First-principles data

Within SCAN, rhombohedral CaPS3 (R-3) (remark: doubtful) is found to have a directionally averaged hole effective mass (harmonic mean) of 1.570 m_0.
Within r²SCAN, Ba2LaTeO6 (I4/m) is found to have a net magnetization of 0.035 T and a Fermi-level spin polarization of 18 %.
orthorhombic MgHg2S3 (Imm2) was studied in HSE06, where its high-frequency dielectric constant equals 5.91, its index of refraction equals 2.43, its optical birefringence equals 0.061, its optical reflectivity at photon energies below E_g equals 0.174 and its electronic contribution to the polarizability equals 21.8 Å³ per formula unit.
monoclinic ordered SrTe0.75S0.25 (P2/c) was studied in r2SCAN+rVV10 shifted to the HSE06 gap, where its calculated onset–gap separation (E_onset − E_gap) equals 0.71 eV, its photon energy at which the direct absorption coefficient reaches 10 μm⁻¹ equals 3.34 eV, its 589 nm absorption coefficient due to k-conserving transitions equals 0.00 per μm and its theoretical maximum power conversion efficiency of a 0.5 μm thick solar cell from direct absorption equals 2.5 %.
Within r2SCAN with HSE06 band edges, a V_O center in orthorhombic ordered Ba0.5Ca0.5O (Pnma) (site 4c at 0.16 0.25 0.75, in the growth that favours it most) (remark: further charges may be stable) is found to have an E_form at the VBM (q = +2) of -4.84 eV, an E_form at the VBM (q = +1) of -2.50 eV and an E_form at the VBM (q = 0) of 1.16 eV.
hexagonal YMg3Cu3 (P63/m) was studied in r²SCAN, where its CIE L* equals 87, its CIELAB red-green coordinate a* equals -1, its CIELAB yellow-blue coordinate b* equals 6 and its CIELAB chroma equals 6.
Within PET-OMAD-S+D3(BJ) (machine-learned potential), RuAl2 (I4/mmm) (+1% uniaxial strain along [110]) is found to have a total energy per atom referenced to zero strain of 1.246 meV/atom and a uniaxial stress (tension positive) of 2.887 GPa.
orthorhombic RuSi (Pnma) was studied in r²SCAN, where its n(Ru 4d) per atom summed over filled states equals 7.5, its barycentre of the filled part of the Ru 4d band referenced to the Fermi energy equals -2.72 eV, its n(Si 3p) per atom summed over filled states equals 2.6 and its barycentre of the filled part of the Si 3p band referenced to the Fermi energy equals -4.05 eV.
tetragonal Ti3Zn2Al (P4/mmm) was studied in AM05 (remark: doubtful: it includes the strain energy of another functional's geometry), where its formation energy equals -0.28 eV/atom.
tetragonal BaGa4 (I4/mmm) was studied in r²SCAN, where its electron-phonon resistivity at 300 K equals 22.0 μΩ·cm.
Within r²SCAN, BaAu2SnGe (P4/nmm) is found to have a C11 of 103 GPa, a C12 of 41.5 GPa, a C13 of 59.7 GPa, a C33 of 104 GPa, a C44 of 34.9 GPa and a C66 of 25.7 GPa.
cubic C(100) with a monoclinic ZnV2O6(201) overlayer was studied in r2SCAN+rVV10, where its shortest interatomic distance across the interface equals 1.22 Å.